Formula; Symmetry; System; Theory; Remark; Result
La3Cu; Pnma; -; DFT-r2SCAN; -; calculated band-gap energy 0.00 eV
Li8PbHg4Sn3Te16; P-4m2; anion: Te; r2SCAN+rVV10; -; ΔE_hydrolysis (to H2Te) 0.00 eV per H₂O
Ta4CrMn3; P4/mmm; -; DFT-r2SCAN; -; "ρλ along the worst axis 20.6 ×10⁻¹⁶ Ω m²; spin polarisation of the current -10 %"
C12H12N2O2S; P-1; -; r2SCAN+rVV10; -; "modulus of rigidity 5.9 GPa; Young's modulus E 15.3 GPa; Poisson's ratio ν 0.29; mass density 1.51 g cm⁻³; K 10.6 GPa; elastic anisotropy (universal index) 7.5"
Nb2CoIrSn2; Pm; -; DFT-r2SCAN; -; "ΔE_hull 20 meV per atom; atomisation energy per atom 5.66 eV per atom; mass density 9.99 g cm⁻³; DFT+SOC formation energy -0.454 eV per atom"
Pb5SeTe4; C2/m; biaxial ε∥ = +1%, (010) plane; DFT-r2SCAN; -; calculated band-gap energy 0.94 eV
Sr3GaTi2O9; P-3m1; -; DFT-r2SCAN; -; density of states at the Fermi level 0.29 per eV per atom
R-3c Al2O3(0001) on P-6m2 WN(0001); -; -; r2SCAN+rVV10; this method missed its lab check; "static dielectric constant κ of the film's parent bulk crystal perpendicular to the interface 11.2; high-frequency relative permittivity ε∞ of the film's bulk crystal along the interface normal 3.08"
Ga3BP4; I-42m; at 12 GPa; GFN1-xTB (tight binding); -; average volume per atom 17.5 Å³ per atom
BaAgZnAs2; I-4m2; -; DFT-r2SCAN; metallic, and in good metals electrons carry most of the heat; "B/G 2.94; longitudinal sound velocity vL 3.48 km/s; shear wave velocity 1.68 km/s; Debye sound velocity vD 1.89 km/s; TD 197 K; κ_min 0.47 W/(m K)"
YPdZn; Cmcm; -; DFT-r2SCAN; -; "bare plasma frequency ωpl 4.67 eV; square root of the mean-square Fermi velocity 5.62 ×10⁵ m/s; figure of merit ρ0λ 14.2 ×10⁻¹⁶ Ω m²; lowest Drude plasma frequency 4.03 eV; maximum plasma energy ħω_p 5.60 eV; ρ × λ (best axis) 11.3 ×10⁻¹⁶ Ω m²"
TlAgTe; Pnma; I substitutional on Te; DFT-HSE06; -; "(+/0) thermodynamic transition level above the valence band edge 1.08 eV; (+/0) thermodynamic transition level below the conduction band edge 0.00 eV"
Y6PdBi2; P-62m; -; r2SCAN+rVV10; -; bulk modulus K 63 GPa
La5Au2C2; Pbam; -; DFT-r2SCAN; -; "ρλ along the worst axis 42.1 ×10⁻¹⁶ Ω m²; spin polarisation of the current 1 %"
HfZrBiSb; P-6m2; -; r2SCAN+rVV10; -; mean ε2 over 800–2500 nm (interband only, no Drude term) 33
LaNiIn4; Cmcm; -; DFT-r2SCAN; -; "minimum Ni–In interatomic distance 2.53 Å; first-neighbor distance r(In–In) 2.90 Å; minimum La–In interatomic distance 3.28 Å"
Sc5Ir4Sn; P4/mmm; -; DFT-r2SCAN; -; "hyperbolic window width 0.00 eV; mean ε2 over 800–2500 nm (interband only, no Drude term) 46"
Ti2AsSe2; R-3m; -; r2SCAN+rVV10; -; "optical dielectric constant (real part, 633 nm) 6.0; imaginary permittivity ε″ at 633 nm 9.3"
PtSnBi3; C2/m; -; r2SCAN+rVV10; -; ΔEf -0.09 eV per atom
C2H7NS; Cc; -; DFT-HSE06; -; "calculated Eg (direct) 4.919 eV; hole eff. mass (directional harmonic avg.) 1.305 m_e"
zinc-blende MgSe; F-43m; -; DFT-r2SCAN; -; average volume per atom 26.2 Å³ per atom
LaScAg2Cd2Sb4; P3m1; -; PBE0; -; calculated Eg (direct) 1.567 eV
ScZrCo2Si2; Pmc2_1; -; DFT-r2SCAN; -; "maximum local moment m_max 1.02 Bohr magnetons; net magnetization 0.00 T; absolute DOS spin polarization at EF 0.00 %; FM stabilisation energy against the most favourable competing order -35 meV per magnetic atom"
Tl2MnSnTe4; I-42m; -; DFT-r2SCAN; -; "modulus of rigidity 12 GPa; Young's modulus E 32 GPa"